Computed values

bastnäsite (cerium carbonate fluoride) was studied in r2SCAN+U and HSE06, where its frequency of the most intense IR-active phonon equals 1421 1/cm, its intensity of the strongest IR band equals 2045 km/mol, its total infrared absorption intensity equals 4891 km/mol and its highest polar longitudinal optical phonon frequency equals 1572 1/cm. Within r2SCAN with HSE06 band edges, the point defect Cl_S in Sc2CaS4 in No. 62 (4c site at fractional coordinates (0.47, 0.25, 0.28), growth optimized for forming this defect) is found to have a formation energy (charge +1, Fermi level at VBM) of -1.42 eV and a formation energy (charge 0, Fermi level at VBM) of 0.82 eV. Within r²SCAN, O1-nickel dioxide in No. 164 is found to have a net magnetization of 0.00 Bohr magnetons per atom. AuPd8Ca3 in No. 160 was studied in r²SCAN, where its closest Pd–Pd contact distance equals 2.67 Å, its shortest Ca–Pd distance equals 3.00 Å and its shortest Pd–Au distance equals 3.01 Å. Within r²SCAN, AlMn5 in No. 65 (spin polarisation off) is found to have a volumetric mass density of 7.67 g/cc, a cohesive energy per atom of 2.96 eV atom⁻¹ and an electronic density of states at the Fermi level N(EF) of 1.496 per eV per atom. A random substitutional alloy of Cu2CdSnTe2.5S1.5 in No. 121 was studied in HSE, where its calculated Eg (with SOC) equals 0.65 eV, its calculated bandgap bowing coefficient b equals 0.56 eV and its band gap bowing with SOC equals 0.27 eV. Ga4NdNaS8 in No. 70 was studied in HSE (remark: 4f levels left out), where its calculated minimum direct energy gap equals 3.12 eV. Within r2SCAN+rVV10 with HSE06 band edges, Sb on Se's site in orthorhombic Sb2Se3 in Pnma (site 4c at 0.37 0.25 0.55, in the growth that favours it most) is found to have a formation energy (charge +1, Fermi level at VBM) of 0.02 eV, a formation energy (charge 0, Fermi level at VBM) of 0.90 eV and a formation energy (charge -1, Fermi level at VBM) of 1.48 eV. YSrS2 in No. 166 was studied in r²SCAN, where its cell volume per atom equals 23.8 Å³/atom. Within r²SCAN, Ga5Cu6Ba3 in No. 71 is found to have a width of the photon-energy range with hyperbolic dispersion of 0.00 eV and a ⟨ε2^inter⟩ (800–2500 nm) of 43. Bi3TcO7 in P21 was studied in r²SCAN, where its calculated band gap equals 0.00 eV. Within HSE, the point defect Li_i in Li8N2Se in No. 109 is found to have a (+/0) defect level above the top of the valence band of 2.99 eV and a (+/0) defect level below the bottom of the conduction band of 0.01 eV.